First-principles data

Crystal  Symmetry  Case  Method  Remark  Result
La2Mg2Pd  #139  -  vdW-DF-C09  without LO-TO splitting  highest-frequency Γ mode without LO–TO splitting 209 1/cm
BaTe3  P-421m  (100) surface, ending in Te over BaTe  r²SCAN+rVV10  -  E − E_VBM of occupied surface states 0.15 eV; mean tensile surface stress (τ_11 + τ_22)/2 0.4 N/m
AuGaS4Sn  #82  -  r²SCAN+SOC  -  ΔH_f -0.5 eV atom⁻¹
alpha-quartz O2Si  #154  N_O-N_O  HSE06  the host may rearrange around N_O–N_O(+3); N_O–N_O(+3) may not be converged  magnetic moment (q = +3) 1 μB
Ag3GeInO5  #2  -  r²SCAN  -  D_calc 7.24 g/cm^3; formation energy with respect to competing phases 38 meV atom⁻¹; cohesive energy per atom 3.96 eV atom⁻¹
AcO6TmW  #149  Vac_O  r²SCAN with HSE06 band edges  further charges may be stable; 4f levels left out  transition level ε(2+/1+) measured from the VBM 3.48 eV; transition level ε(2+/1+) measured down from the CBM 1.20 eV; transition level ε(1+/0) measured from the VBM 3.78 eV; transition level ε(1+/0) measured down from the CBM 0.89 eV
La5Sb4Sn  #87  -  r²SCAN+rVV10  -  unscreened Drude plasma energy 2.40 eV; minimum Drude plasma frequency over polarization directions 2.12 eV; energy of the lowest plasmon mode 9.73 eV; total solar absorptance of an opaque surface 62 %; visible light transmittance of a 10 nm film 45 %; spectral width of the hyperbolic regime 0.00 eV
F13Hf2K5  #12  -  r²SCAN  -  electron band mass 0.64 m0
AlLaO6Pt  #149  -  r²SCAN  -  B/G 2.81; longitudinal speed of sound 5.79 km s⁻¹; transverse acoustic velocity 2.84 km s⁻¹; mean sound velocity v_m 3.19 km s⁻¹; T_D 405 K; κ_ph,min 1.2 W/m·K
P-3m1 Ag2F(10-10) on Fddd SrN6(001)  -  -  r²SCAN+rVV10  this method failed a lab check: work of separation  ideal work of separation (W_sep) 0.793 J/m²
F6HgRbRh  #149  -  r²SCAN  -  distance to the convex hull 6 meV atom⁻¹; cohesive energy per atom 3.37 eV atom⁻¹; D_calc 4.91 g/cm^3; formation energy per atom including spin-orbit coupling -2.043 eV atom⁻¹
SbScSi(001)  #129  -  the study of adsorption in HSE06 (starting from r²SCAN's structures)  -  O adsorption energy (HSE06) -1.00 eV